Simulation summary

According to r2SCAN+rVV10, rock salt YTe in Fm-3m has a conventional cell volume (8 atoms) of 231.3 Å³ and a volume per atom of 28.91 Å³.
According to DFT-r2SCAN, AlGaF6 in R-3 has a conventional cell volume (hexagonal axes) of 266.4 Å³ and a number of formula units Z of 3.
According to MACE-MPA-0 (machine-learned potential), Ti2Ni2In in P4/mbm has a conventional cell volume of 151.2 Å³, a number of atoms in the cell of 10 and a volume per atom of 15.12 Å³.
According to SevenNet-l3i5 (machine-learned potential), VSn3S6Se2 in C2 has a conventional cell volume (Z = 2) of 583.5 Å³.
According to r2SCAN+U, SrCo2O4 (strontium cobalt oxide) in P21/m has a conventional cell volume of 154.7 Å³, a number of atoms in the cell of 14 and a volume per atom of 11.05 Å³.
According to SevenNet-l3i5 (machine-learned potential), ScInCr2O8 (scandium indium chromium oxide) in P-3m1 has a conventional cell volume of 207.3 Å³, a number of formula units Z of 1 and a volume per atom of 17.28 Å³.
According to DFT-r2SCAN, V3Ru2Ga2 intermetallic in R-3m has a conventional cell volume (hexagonal axes) of 284.6 Å³, a number of formula units Z of 3 and a volume per atom of 13.55 Å³.
According to DFT-r2SCAN, Ni12IrCu3 intermetallic in P4/mmm has a conventional cell volume (16 atoms) of 175.0 Å³.
At the DFT-PBEsol level, VSe (vanadium selenide) in Cmcm shows a conventional cell volume (Z = 4) of 133.9 Å³.
According to DFT-HSE06, HfNb2Si2C5 in P3m1 has a conventional cell volume (Z = 1) of 128.6 Å³.
At the DFT-r2SCAN level, Zn2Hf7O16 (zinc hafnium oxide) in R-3 shows a conventional cell volume (hexagonal axes, 75 atoms) of 873.9 Å³ and a volume per atom of 11.65 Å³.
According to DFT-r2SCAN, BiHfTaS6 (bismuth hafnium tantalum sulfide) in R3 has a conventional cell volume (hexagonal axes) of 658.3 Å³ and a number of formula units Z of 3.